Calculated properties

FeAuBi4 (P2/m, #10), constrained to the FeAuSb4 lattice by DFT (PBEsol) => mean distance to the closest neighbouring atom 2.525 angstrom, mean radius of the first coordination shell around the bismuth site 2.644 angstrom
Sr2AuAl (R3m), on the lattice of Sr2RhAl by r2SCAN meta-GGA => mean distance to the closest neighbouring atom 2.921 angstrom, ⟨d_NN⟩ (Au site, 3-fold coordination) 2.472 angstrom
GaAl4P5 (I-4m2, #119), constrained to the GaAl4As5 lattice by r2SCAN meta-GGA => mean distance to the closest neighbouring atom 2.456 angstrom, ⟨d_NN⟩ (P site, 4-fold coordination) 2.457 angstrom
WFeCo6 (P4/mmm) by DFT (PBEsol) (remark: not the ground state; doubtful) => mean distance to the closest neighbouring atom 2.449 angstrom, lattice parameter a 4.954 angstrom, ⟨d_NN⟩ (Co site, 12-fold coordination) 2.475 angstrom
alpha-silver gallium oxide (R-3m, #166), uniaxial [0001] strain of -3%, laterally clamped by r2SCAN meta-GGA => mean distance to the closest neighbouring atom 1.996 angstrom, distance from silver to the closest atom in its first coordination shell 2.042 angstrom, d_max from Ag to its first coordination shell 2.042 angstrom
Sn3S5Te (Cm, #8), constrained to the W3S5Te lattice by rVV10 => mean distance to the closest neighbouring atom 2.477 angstrom, ⟨d_NN⟩ (Sn site, 6-fold coordination) 2.760 angstrom
Sr3MgFe2O9 (P-3m1, #164), constrained to the Ba3MgFe2O9 lattice by HSE06 hybrid DFT => mean distance to the closest neighbouring atom 2.047 angstrom, ⟨d_NN⟩ (Sr site, 12-fold coordination) 2.794 angstrom
GaAl3P2Sb2 (R3m, #160), applied [11-20]–[1-100] shear of +1.2% by r2SCAN meta-GGA => mean distance to the closest neighbouring atom 2.463 angstrom, distance from phosphorus to the closest atom in its first coordination shell 2.369 angstrom, d_max from P to its first coordination shell 2.489 angstrom
WMo3 (P2/m, #10), uniaxial [001] strain of +1.5%, laterally clamped by r2SCAN meta-GGA => mean distance to the closest neighbouring atom 2.742 angstrom, distance from molybdenum to the closest atom in its first coordination shell 2.742 angstrom, d_max from Mo to its first coordination shell 2.773 angstrom
nickel diantimonide (Fm-3m, #225), constrained to the PtSb2 lattice by r2SCAN meta-GGA => mean distance to the closest neighbouring atom 2.857 angstrom, ⟨d_NN⟩ (Ni site, 8-fold coordination) 2.857 angstrom
LiSeSbS (Pm, #6), applied [001]–[010] shear of +1.5% by DFT (PBEsol) => mean distance to the closest neighbouring atom 2.549 angstrom, distance from antimony to the closest atom in its first coordination shell 2.387 angstrom, d_max from Sb to its first coordination shell 2.387 angstrom
Rb2SnZn2Te4 (C2/m, #12), (0 1 0) surface, d_slab = 6.7 Å by HSE06 hybrid DFT => mean distance to the closest neighbouring atom 2.834 angstrom, height difference between the highest and lowest nuclei in the film 6.894 angstrom, closest atom–atom distance 2.530 angstrom